crystal  space group  functional  result
BeCd3SeTe3  Cm, no. 8  DFT (PBEsol)  unit-cell volume (Z = 2) 468.2 Å³
Na2CdZn3AlGaTe8  P1  MACE-MPA-0 (machine-learned potential)  unit-cell volume 534.9 Å³; number of formula units Z 1
Y2Sc2ZrP3  P21/c, no. 14  r2SCAN meta-GGA  unit-cell volume (Z = 4) 645.8 Å³
MgO  F-43m  SevenNet-0 (machine-learned potential)  unit-cell volume 98.53 Å³; number of atoms in the cell 8; volume per atom 12.32 Å³
MgSnO3  Cmcm  SevenNet-0+D3(BJ) (machine-learned potential)  unit-cell volume 219.2 Å³; number of formula units Z 4; volume per atom 10.96 Å³
B2 ZrRu  Pm-3m  r2SCAN meta-GGA  unit-cell volume (Z = 1) 34.62 Å³; volume per atom 17.31 Å³
β-cristobalite silica  I-42d, no. 122  PET-OMAD-S (machine-learned potential)  unit-cell volume (Z = 4) 183.3 Å³; volume per atom 15.27 Å³
LiCl  F-43m  PET-OMAD-S (machine-learned potential)  unit-cell volume 160.6 Å³; number of atoms in the cell 8